Ba1 O4 Si1 Sr1 (space group P2_1/m) | diffusion Monte Carlo on cohesion (with LDA's fixed nodes, against r2SCAN) | correction by diffusion Monte Carlo to the cohesive energy -0.08 eV per atom
Al1 Rh1 Zr1 (space group P-62m) | r2SCAN | resistivity times mean free path along worst axis 27.7 ×10⁻¹⁶ Ω m²